Calculated properties

compound & space group & case & method & remark & result & experimental value \\
\hline
Ca1 Ni1 Si1 & Pnma & - & r2SCAN, for the best-conducting or the mean polarisation & - & lowest plasmon resonance energy (max-conductivity or avg. polarization) 15.12 eV & - \\
Sn2GeSi & P-4m2 & - & GFN1-xTB (tight binding) & - & C44 19.20 GPa; Poisson's ratio νH in the Hill approximation 0.389; calculated Vickers hardness (empirical relation) 2.391 GPa; polycrystalline longitudinal sound velocity 4.156 km s⁻¹; shear sound speed (polycrystalline) 1.775 km s⁻¹; Debye temperature from elastic constants 196.8 K & - \\
B4 Na1 Pt4 & I4/m & - & GGA-PBE & - & total magnetic moment per atom 0.0 μB/atom & - \\
Eu2 O1 Sb2 Sr2 & I4/mmm & - & the free ion's multiplets & - & effective paramagnetic moment μ_eff of the isolated f-electron ion at 300 K 7.9 μ_B & - \\
Ge1 In2 O7 Si1 & Imma & - & GGA-PBE & doubtful: the cell and its end members may not have kept one structure & energy of mixing ΔE_mix (reference states: In2Ge2O7 and In2Si2O7, both in space group Fd-3m) -2.360 meV atom⁻¹ & - \\
As1 F6 Na1 & Fm-3m & - & r²SCAN & without LO-TO splitting & highest optical phonon frequency at Γ 694 1/cm & - \\
CsMnHP3O10 & C2 & - & r²SCAN & - & D_calc 3.14 g/cm3; ΔE vs. competing phases -32 meV atom⁻¹; E_coh 5.06 eV per atom & - \\
double perovskite Ba2HoSbO6 & - & temperature: 300 & r²SCAN & - & max. principal κL (300 K, BTE, r2SCAN) 4.48 W/m-K; isotropic average of the lattice thermal conductivity tensor at 300 K without isotopic disorder (phonon Boltzmann equation, r2SCAN meta-GGA) 4.49 W/m-K; r2SCAN BTE 4ph share of heat-carrying phonon scattering at T = 300 K 24 %; cutoff MFP giving half of the total lattice thermal conductivity at 300 K by the BTE with the r2SCAN meta-GGA 7.5 nm & - \\
Ce1 F1 S1 & P4/nmm & - & r²SCAN & the magnetic order is undecided & highest magnetic moment on any atom 0.96 μ_B; saturation magnetic polarisation Js 0.21 T; energy by which FM order is favored over the best competing order 0.0 meV per magnetic atom & - \\
Ba2 K1 O1 Sb1 & Cmcm & - & r2SCAN+rVV10 & - & calculated E_gap 1.4 eV & - \\
ordered Ba0.75Sr0.25 & Fm-3m & - & PBE+D3 & doubtful: it includes the strain energy of another functional's geometry & enthalpy of mixing ΔH_mix with respect to pure Im-3m barium and Im-3m strontium 7.382 meV atom⁻¹ & - \\
BaSrTi2O6 & Pmm2 & at 9 GPa & GGA-PBEsol & - & orientationally averaged electronic relative permittivity εr,∞ 6.497; directionally averaged long-wavelength refractive index 2.549 & Ba0.5Sr0.5TiO3 (alloy, Pm-3m): electronic permittivity = 5.37 (298 K, square of refractive index, film deposited at 0% OMR, refractive index squared), refractive index = 2.37 (film, at 600 nm, 298 K) \\
Ba4Mo13O14N7 & P4/mmm & - & a learned potential, quasi-harmonic to first order, on a structure that the potential relaxed and DFT didn't & - & thermal expansion coefficient along the c axis at 300 K from a machine-learned potential 7.0 ppm/°C & - \\
ordered In0.75Ga0.25Sb & P-43m & - & GGA-PBEsol & - & calculated E_gap 0.0 eV & - \\
AuGa2 & Fm-3m & - & r2SCAN, for the best-conducting or the mean polarisation & - & lowest plasmon resonance energy (max-conductivity or avg. polarization) 14.69 eV & - \\
B1 C1 Nb1 V1 & R3m & - & MACE-MPA-0 (machine-learned potential) & - & lowest zone-centre optic mode frequency (negative when imaginary) 198.7 1/cm & - \\